MgGe$_2$Se$_3$ [Immm, No. 71] by r²SCAN => unit cell volume 262.3 Å³, number of atoms in the cell 12
Cs$_2$NaFeBr$_6$ [Fm$\bar{3}$m, No. 225] by M06-SX (remark: not the ground state) => cell volume (40 atoms) 1308 Å³, volume per atom 32.70 Å³
HfV$_2$O$_7$ [C2, No. 5] by r²SCAN => cell volume V 295.2 Å³, number of atoms in the cell 20
RuIr$_3$ [P6$_3$/mmc, No. 194] by r2SCAN+SOC => conventional cell volume 112.5 Å³, number of formula units Z 2
Cu3AsS4 [P-43m] by HSE06+D3 => cell volume (Z = 1) 176.4 Å³
Ca$_4$Zn$_4$AsP$_3$H$_4$ [Cm, No. 8] by PET-OMat-S (machine-learned potential) => cell volume V 551.2 Å³, number of formula units Z 2, volume per atom 17.22 Å³
Cd$_2$Zn$_4$S$_5$Se [R3m, No. 160] by PET-OMAD-S (machine-learned potential) => cell volume (hexagonal axes) 774.3 Å³, number of atoms in the cell 36, volume per atom 21.51 Å³
(C$_2$N$_2$SCl$_2$)(Cl$_2$) [P2$_1$/m, No. 11] by r2SCAN+D4 => volume of the unit cell 396.5 Å³, number of atoms in the cell 18